First-principles data

## BaSeS₃ (space group P2₁/m)
HSE results
computed VBM–CBM gap: 2.00 eV

## Sr₂AlNbO₆ (strontium aluminum niobate) (space group Fm-3m), -0.8% uniaxial strain along [110]
HSE results
computed VBM–CBM gap: 4.48 eV

## TlInSe, (100)-oriented slab, about 11 Å thick (on the ordered crystal's own axes), with Ag for the outermost Tl
HSE results
computed VBM–CBM gap: 0.70 eV

## Hf₄Ga₃Al (space group Pmm2)
MS-B86bl results
computed VBM–CBM gap: 0.00 eV

## TlInS₂ (thallium indium disulfide) (space group C2/c)
HSE results
computed VBM–CBM gap: 2.15 eV
experiment: band gap 2.2 eV (indirect)

## NaP₄N₇ (space group Pmn2₁)
HSE results
computed VBM–CBM gap: 5.80 eV

## Cs₂KAuF₆ (space group Fm-3m)
HSE results
computed VBM–CBM gap: 3.09 eV

## CuTlSe₂ (space group P-4m2)
HSE results
computed VBM–CBM gap: 0.00 eV

## zinc-blende GaSb (space group F-43m)
HSE results
computed VBM–CBM gap: 0.88 eV
experiment: band gap 0.67 eV (direct)

## Gd₃BiO₇ (space group Cmcm)
HSE results
computed VBM–CBM gap: 2.71 eV

## Rb2SnAs2 (space group Ibam)
HSE results
computed VBM–CBM gap: 1.58 eV

## SrCdF4 (space group I41/a)
HSE results
computed VBM–CBM gap: 6.55 eV